Q: What does HSE06 give for Ho on Hg's site in MgHgCd2Se4 (space group I-42m) (remark: 4f levels left out)?
A: The (+/0) defect level above the top of the valence band is 1.59 eV and the (+/0) defect level below the bottom of the conduction band is 0.01 eV.

Q: What does r2SCAN with HSE06 band edges give for an Y-on-Sr antisite in monoclinic SrYF$_{5}$ (space group C2/c, #15)?
A: The (+/0) defect level above the top of the valence band is 8.24 eV, the (+/0) defect level below the bottom of the conduction band is 1.24 eV, the (0/-) defect level above the top of the valence band is 8.70 eV, the (0/-) defect level below the bottom of the conduction band is 0.79 eV, the (-/2-) defect level above the top of the valence band is 9.03 eV and the (-/2-) defect level below the bottom of the conduction band is 0.46 eV.

Q: What does HSE06 give for Si on Zn's site next to interstitial H in wurtzite ZnO (space group P63mc)?
A: The (3+/+) defect level above the top of the valence band is 2.28 eV and the (3+/+) defect level below the bottom of the conduction band is 0.25 eV.

Q: What does HSE06 give for a La-for-Pb substitution in rock-salt lead telluride (space group Fm$\bar{3}$m, #225) (remark: further charges may be stable)?
A: The (+/0) defect level above the top of the valence band is 1.15 eV and the (+/0) defect level below the bottom of the conduction band is 0.00 eV.

Q: What does r2SCAN+rVV10 with HSE06 band edges give for a Si-for-Al substitution in orthorhombic Sr$_{3}$AlSb$_{3}$ (space group Cmce, #64)?
A: The (+/0) defect level above the top of the valence band is 0.83 eV and the (+/0) defect level below the bottom of the conduction band is 0.20 eV.

Q: What does r2SCAN+rVV10 with HSE06 band edges give for a S-on-Sb antisite in monoclinic antimony trisulfide (space group C2/m, #12) (Wyck. 4i, x/a = 0.01, y/b = 0, z/c = 0.29) (remark: further charges may be stable)?
A: The (+/-) defect level above the top of the valence band is 0.65 eV and the (+/-) defect level below the bottom of the conduction band is 1.11 eV.

Q: What does r2SCAN+rVV10 with HSE06 band edges give for Zn vacancy in Cd2ZnSe2S (space group Cmc21) (remark: further charges may be stable)?
A: The (2+/0) defect level above the top of the valence band is 0.35 eV, the (2+/0) defect level below the bottom of the conduction band is 1.67 eV, the (-/2-) defect level above the top of the valence band is 0.98 eV and the (-/2-) defect level below the bottom of the conduction band is 1.05 eV.

Q: What does r2SCAN with HSE06 band edges give for As vacancy in CuAu-ordered GaAlAs2 (space group P-4m2) (remark: further charges may be stable)?
A: The (3+/+) defect level above the top of the valence band is 0.10 eV, the (3+/+) defect level below the bottom of the conduction band is 1.74 eV, the (+/0) defect level above the top of the valence band is 1.00 eV, the (+/0) defect level below the bottom of the conduction band is 0.84 eV, the (0/-) defect level above the top of the valence band is 1.14 eV and the (0/-) defect level below the bottom of the conduction band is 0.70 eV.

Task: estimate the r²SCAN result for the vacancy-H pair (V$_{\mathrm{Zr}}$–H$_{\mathrm{i}}$) in HZO (space group Pc, #7) (ordered alloy phase) (remark: the host may rearrange around v_Zr–H_i(0)).
Answer: (0/-) defect level above the top of the valence band 0.83 eV

Q: What does DD-RSH-CAM give for a vacancy on the Te sublattice in orthorhombic Rb$_{2}$Te$_{3}$ (space group Pnma, #62) (4c lattice site at (0.24, 0.25, 0.78) in reduced coordinates)?
A: The (0/2-) defect level above the top of the valence band is 1.26 eV and the (0/2-) defect level below the bottom of the conduction band is 0.37 eV.

Q: What does DD-RSH-CAM give for a Zr interstitial in cubic Mg$_{6}$ZrO$_{8}$ (space group Fm$\bar{3}$m, #225) (remark: further charges may be stable; The perfect crystal gains by a distortion that a defect or a carrier set off in another calculation, so it is probably unstable at 0 K, and these numbers are for the undistorted form)?
A: The (4+/3+) defect level above the top of the valence band is 5.49 eV, the (4+/3+) defect level below the bottom of the conduction band is 2.64 eV, the (3+/2+) defect level above the top of the valence band is 6.39 eV, the (3+/2+) defect level below the bottom of the conduction band is 1.74 eV, the (2+/+) defect level above the top of the valence band is 7.15 eV and the (2+/+) defect level below the bottom of the conduction band is 0.98 eV.

Q: What does HSE06 give for a vacancy on the H sublattice in rhombohedral K$_{2}$Sn(NH$_{2}$)$_{6}$ (space group R$\bar{3}$, #148) (crystallographic site 18f, atomic coordinates (0.04, 0.76, 0.3))?
A: The (+/0) defect level above the top of the valence band is 2.15 eV, the (+/0) defect level below the bottom of the conduction band is 1.69 eV, the (0/-) defect level above the top of the valence band is 2.79 eV and the (0/-) defect level below the bottom of the conduction band is 1.05 eV.

Task: estimate the r2SCAN+rVV10 with HSE06 band edges result for interstitial H in rhombohedral CsTmS$_{2}$ (space group R$\bar{3}$m, #166) (remark: 4f levels left out).
Answer: (+/-) defect level above the top of the valence band 1.99 eV and (+/-) defect level below the bottom of the conduction band 1.01 eV

Task: estimate the HSE06 result for the Cl-Ge pair (Cl$_{\mathrm{O}}$–Ge$_{\mathrm{Zr}}$) in baddeleyite (zirconia).
Answer: (+/-) defect level above the top of the valence band 3.83 eV and (+/-) defect level below the bottom of the conduction band 1.38 eV

Q: What does HSE06 give for the C-N pair (C$_{\mathrm{O}}$–N$_{\mathrm{O}}$) in monoclinic hafnium oxide (remark: a level of C_O–N_O may be missing)?
A: The (3+/2+) defect level above the top of the valence band is 2.87 eV, the (3+/2+) defect level below the bottom of the conduction band is 2.82 eV, the (2+/+) defect level above the top of the valence band is 3.20 eV, the (2+/+) defect level below the bottom of the conduction band is 2.49 eV, the (+/3-) defect level above the top of the valence band is 3.69 eV and the (+/3-) defect level below the bottom of the conduction band is 2.00 eV.

Task: estimate the PBE0 result for the B-F pair (B$_{\mathrm{Mg}}$–F$_{\mathrm{O}}$) in magnesium oxide (remark: B_Mg–F_O can rearrange into a lower defect).
Answer: (2+/+) defect level above the top of the valence band 5.58 eV, (+/0) defect level above the top of the valence band 5.92 eV and (0/-) defect level above the top of the valence band 6.56 eV

Q: What does r²SCAN give for the C-vacancy pair (C$_{\mathrm{As}}$–V$_{\mathrm{Al}}$) in aluminum arsenide (remark: C_As–v_Al(0) can rearrange into a lower defect; C_As–v_Al can rearrange into a lower defect)?
A: The (0/-) defect level above the top of the valence band is 0.14 eV.

Task: estimate the r2SCAN with HSE06 band edges result for a Cl-for-O substitution in trigonal FrSc(SeO$_{4}$)$_{2}$ (space group P$\bar{3}$, #147) (crystallographic site 2d, x/a = 1/3, y/b = 2/3, z/c = 0.13).
Answer: (0/-) defect level above the top of the valence band 3.08 eV and (0/-) defect level below the bottom of the conduction band 3.14 eV

Q: What does DD-RSH-CAM give for a vacancy on the O sublattice in monoclinic tin(IV) selenite (space group P2$_{1}$/c, #14) (4e site (0.28, 0.16, 0.2)) (remark: further charges may be stable)?
A: The (2+/+) defect level above the top of the valence band is 2.73 eV, the (2+/+) defect level below the bottom of the conduction band is 4.02 eV, the (+/0) defect level above the top of the valence band is 3.47 eV, the (+/0) defect level below the bottom of the conduction band is 3.27 eV, the (0/2-) defect level above the top of the valence band is 5.03 eV and the (0/2-) defect level below the bottom of the conduction band is 1.71 eV.

Q: What does r2SCAN with HSE06 band edges give for a C-for-O substitution in tetragonal barium peroxide (space group I4/mmm, #139)?
A: The (+/0) defect level above the top of the valence band is 1.13 eV, the (+/0) defect level below the bottom of the conduction band is 2.69 eV and the (0/-) defect level above the top of the valence band is 3.69 eV.

Q: What does HSE06 give for a vacancy on the O sublattice in orthorhombic TiSn$_{7}$O$_{16}$ (space group Immm, #71) (crystallographic site 8l, atomic coordinates 0, 0.19, 0.12) (remark: further charges may be stable)?
A: The (2+/0) defect level above the top of the valence band is 2.60 eV and the (2+/0) defect level below the bottom of the conduction band is 0.79 eV.

Q: What does r2SCAN with HSE06 band edges give for a Li-for-Ca substitution in hexagonal CaCuAs (space group P6$_{3}$/mmc, #194) (remark: Its formation energy is below zero at every Fermi level, so either the crystal takes up this defect in bulk, or a competing phase that would limit it isn't listed)?
A: The (0/-) defect level above the top of the valence band is 0.01 eV and the (0/-) defect level below the bottom of the conduction band is 0.51 eV.

Task: estimate the r2SCAN with HSE06 band edges result for a Cu-on-Sr antisite in hexagonal SrCuAs (space group P6$_{3}$/mmc, #194).
Answer: (0/-) defect level above the top of the valence band 0.01 eV and (0/-) defect level below the bottom of the conduction band 0.53 eV

Q: What does HSE06 give for a La-for-Ca substitution in orthorhombic CaTi$_{2}$O$_{5}$ (space group Pbam, #55) (remark: further charges may be stable)?
A: The (+/0) defect level above the top of the valence band is 3.79 eV and the (+/0) defect level below the bottom of the conduction band is 0.50 eV.

Task: estimate the r2SCAN with HSE06 band edges result for a vacancy on the Ag sublattice in orthorhombic silver metagermanate (space group P2$_{1}$2$_{1}$2$_{1}$, #19) (site at 0.02 0.1 0.27, multiplicity 4, Wyckoff letter a).
Answer: (0/-) defect level above the top of the valence band 0.15 eV and (0/-) defect level below the bottom of the conduction band 1.16 eV

Q: What does r2SCAN with HSE06 band edges give for a vacancy on the Hg sublattice in tetragonal CuHg$_{2}$GaS$_{4}$ (space group I$\bar{4}$, #82) (2c lattice site at (0, 0.5, 0.25) in reduced coordinates)?
A: The (0/-) defect level above the top of the valence band is 0.13 eV, the (0/-) defect level below the bottom of the conduction band is 0.85 eV, the (-/2-) defect level above the top of the valence band is 0.19 eV and the (-/2-) defect level below the bottom of the conduction band is 0.79 eV.

Q: What does HSE06 give for a Ti-on-Sb antisite in trigonal ScTiSbO$_{6}$ (space group P$\bar{3}$1c, #163) (remark: further charges may be stable)?
A: The (+/0) defect level above the top of the valence band is 0.25 eV, the (+/0) defect level below the bottom of the conduction band is 4.18 eV, the (0/-) defect level above the top of the valence band is 0.86 eV and the (0/-) defect level below the bottom of the conduction band is 3.58 eV.

Task: estimate the r2SCAN with HSE06 band edges result for an In-for-Cd substitution in monoclinic Cd$_{3}$O$_{2}$S (space group Cc, #9) (site at 0 0.08 0, multiplicity 4, Wyckoff letter a) (remark: further charges may be stable; Its formation energy is below zero at every Fermi level, so either the crystal takes up this defect in bulk, or a competing phase that would limit it isn't listed).
Answer: (+/0) defect level above the top of the valence band 1.13 eV and (+/0) defect level below the bottom of the conduction band 0.01 eV

Task: estimate the r2SCAN with HSE06 band edges result for a Sc-for-Mg substitution in tetragonal MgAl$_{2}$SiN$_{4}$ (space group I$\bar{4}$2m, #121) (remark: further charges may be stable).
Answer: (+/0) defect level above the top of the valence band 4.05 eV and (+/0) defect level below the bottom of the conduction band 0.43 eV

Q: What does r2SCAN with HSE06 band edges give for an As-for-Si substitution in X1-LSO?
A: The (+/-) defect level above the top of the valence band is 3.67 eV and the (+/-) defect level below the bottom of the conduction band is 2.68 eV.

Q: What does r2SCAN+rVV10 with HSE06 band edges give for a F-for-S substitution in monoclinic As$_{2}$SeS$_{2}$ (space group P2$_{1}$/c, #14) (4e site (0.37, 0.63, 0.38)) (remark: further charges may be stable)?
A: The (+/-) defect level above the top of the valence band is 1.19 eV and the (+/-) defect level below the bottom of the conduction band is 0.61 eV.

Q: What does DD-RSH-CAM give for a Bi interstitial in orthorhombic bismuth thiophosphate (space group Ibca, #73) (remark: From another starting structure this defect rearranged the whole cell, so a lower form exists, its energies are upper limits, and its levels may be wrong)?
A: The (3+/+) defect level above the top of the valence band is 1.82 eV and the (3+/+) defect level below the bottom of the conduction band is 0.71 eV.